Simulation summary

GdRhTe [F-43m] | r2SCAN meta-GGA | Λ at κ_cum/κ_L = 0.5 (r2SCAN phonon BTE, 300 K): 18.9 nm | r2SCAN BTE 4ph share of heat-carrying phonon scattering at T = 300 K: 14.7 %
Ba4BiAsO8 [Cmmm], -0.75% uniaxial strain along [100] | HSE06 hybrid DFT | minimum optical phonon frequency ω_min at the Γ point (imaginary modes negative): -40.99 cm⁻¹
RaSiH6 [R-3m] | r2SCAN shifted to the HSE06 gap | long-wavelength index of refraction: 1.96 | ε_∞: 3.83 | index of refraction at 589 nm: 2.01 | Δn (long-wavelength limit): 0.062 | optical birefringence at 589 nm: 0.068 | Abbe number V_d: 24
amorphous As34Ga24Se42 | r2SCAN+rVV10 (remark: a learned potential made the glass; its conductivities tend to be high) | Cahill-Pohl minimum thermal conductivity at 300 K: 0.38 W m-1 K-1 | high-T Cahill-Watson-Pohl minimum thermal conductivity: 0.39 W m-1 K-1 | longitudinal sound velocity v_l: 2.93 km/s | transverse elastic wave velocity: 1.65 km/s
monolayer WSi2N4 on Ti(0001) | r2SCAN+rVV10 with HSE06 band edges (remark: this method failed a lab check: a barrier's change between two contacts, against spectra) | n-type SBH: 0.777 eV | p-type SBH: 1.917 eV
Al7P2NSb4 [R3m] | PET-OMat-S (machine-learned potential) | ΔE_f: -0.17 eV/atom
CaRhBi3 [Amm2] | r2SCAN+rVV10 | plasma frequency ω_p: 3.92 eV | square root of the mean-square Fermi velocity: 5.69 ×10⁵ m/s | ρλ: 19.4 ×10⁻¹⁶ Ω m² | minimum plasma frequency: 3.58 eV | maximum plasma frequency: 4.52 eV | ρλ product along the best axis: 15.0 ×10⁻¹⁶ Ω m²
TlOs(SO4)2 [C2/m], 189Os Mössbauer parameters | r2SCAN meta-GGA | isomer shift δ at the Os site referred to the iridium-189 source: 2.65 mm/s
Sn(SeO3)2 [P21/c], missing O atom, atomic position 4e: 0.28, 0.16, 0.2 | r2SCAN with HSE06 band edges | no. of unpaired e⁻ (charge +2): 0.00 | no. of unpaired e⁻ (charge +1): 1 | no. of unpaired e⁻ (charge 0): 0.00 | no. of unpaired e⁻ (charge -1): 1 | no. of unpaired e⁻ (charge -2): 0.00
Ca2Pt7InP3 [I-4m2] | r2SCAN meta-GGA | unscreened plasma energy of the conduction electrons: 2.53 eV | lowest principal unscreened plasma frequency: 1.13 eV | lowest plasmon energy: 14.34 eV | Q_LSP (−ε′/ε″) at 633 nm: 0.08 | solar-weighted absorptance of an optically thick sample: 44 % | visible transmittance T_vis at a film thickness of 10 nm: 26 %
SnGe2O6 [C2/c], holes | r2SCAN + SOC | thermopower at 600 K for a doping level of 1e+18 cm⁻³: 772 μV K⁻¹ | thermopower at 600 K for a doping level of 1e+19 cm⁻³: 574 μV K⁻¹ | thermopower at 600 K for a doping level of 1e+20 cm⁻³: 377 μV K⁻¹ | thermopower at 600 K for a doping level of 1e+21 cm⁻³: 188 μV K⁻¹
Ba2CoRhGa6 [R-3m] | r2SCAN meta-GGA | plasma frequency ω_p: 1.98 eV | square root of the mean-square Fermi velocity: 2.58 ×10⁵ m/s | ρλ: 34.9 ×10⁻¹⁶ Ω m² | minimum plasma frequency: 1.93 eV | maximum plasma frequency: 2.06 eV | ρλ product along the best axis: 31.2 ×10⁻¹⁶ Ω m²